r2SCAN+U gives LaCo₃O₆ (C2/m, monoclinic) an average phonon frequency of the La atoms of 121 cm⁻¹, an average phonon frequency of the Co atoms of 353 cm⁻¹ and an average phonon frequency of the O atoms of 507 cm⁻¹.
DFT (r2SCAN) gives CsOH (Pnma, orthorhombic) an average phonon frequency of the Cs atoms of 61 cm⁻¹, an average phonon frequency of the O atoms of 227 cm⁻¹ and an average phonon frequency of the H atoms of 1649 cm⁻¹.
r2SCAN+U predicts that CaCo₃V₄O₁₂ (P1, triclinic) has an average phonon frequency of the Ca atoms of 182 cm⁻¹, an average phonon frequency of the Co atoms of 183 cm⁻¹, an average phonon frequency of the V atoms of 304 cm⁻¹ and an average phonon frequency of the O atoms of 428 cm⁻¹.
DFT (r2SCAN) predicts that V3Sb2S6 (P63/mcm) has an average phonon frequency of the V atoms of 276 cm⁻¹, an average phonon frequency of the Sb atoms of 81 cm⁻¹ and an average phonon frequency of the S atoms of 288 cm⁻¹.
DFT (r2SCAN) predicts that ZnSe (R3m, rhombohedral) has an average phonon frequency of the Zn atoms of 147 cm⁻¹ and an average phonon frequency of the Se atoms of 159 cm⁻¹.
DFT (r2SCAN) gives Sr₂Cu₂O₅ (Pbam, orthorhombic) an average phonon frequency of the Sr atoms of 142 cm⁻¹, an average phonon frequency of the Cu atoms of 242 cm⁻¹ and an average phonon frequency of the O atoms of 351 cm⁻¹.
DFT (r2SCAN) predicts that Si₂BAs (I4̄2d, tetragonal) has an average phonon frequency of the Si atoms of 356 cm⁻¹, an average phonon frequency of the B atoms of 619 cm⁻¹ and an average phonon frequency of the As atoms of 206 cm⁻¹.
r2SCAN+rVV10 predicts that SrCaMgP₂ (Cmc2₁, orthorhombic) has an average phonon frequency of the Sr atoms of 107 cm⁻¹, an average phonon frequency of the Ca atoms of 186 cm⁻¹, an average phonon frequency of the Mg atoms of 257 cm⁻¹ and an average phonon frequency of the P atoms of 230 cm⁻¹.
DFT (r2SCAN) gives Ba₃MgGeN₄ (Pnna, orthorhombic) an average phonon frequency of the Ba atoms of 95 cm⁻¹, an average phonon frequency of the Mg atoms of 330 cm⁻¹, an average phonon frequency of the Ge atoms of 251 cm⁻¹ and an average phonon frequency of the N atoms of 403 cm⁻¹.
r2SCAN+U predicts that ZnNiFe₄O₈ (R3m, rhombohedral) has an average phonon frequency of the Zn atoms of 184 cm⁻¹, an average phonon frequency of the Ni atoms of 202 cm⁻¹, an average phonon frequency of the Fe atoms of 249 cm⁻¹ and an average phonon frequency of the O atoms of 441 cm⁻¹.
DFT (r2SCAN) gives Ba₅Nb₃O₃F₂₀ (P6₃/m, hexagonal) an average phonon frequency of the Ba atoms of 97 cm⁻¹, an average phonon frequency of the Nb atoms of 276 cm⁻¹, an average phonon frequency of the O atoms of 434 cm⁻¹ and an average phonon frequency of the F atoms of 279 cm⁻¹.
r2SCAN+U gives NaMnSi₂O₆ (C2/c, monoclinic) an average phonon frequency of the Na atoms of 204 cm⁻¹, an average phonon frequency of the Mn atoms of 285 cm⁻¹, an average phonon frequency of the Si atoms of 586 cm⁻¹ and an average phonon frequency of the O atoms of 509 cm⁻¹.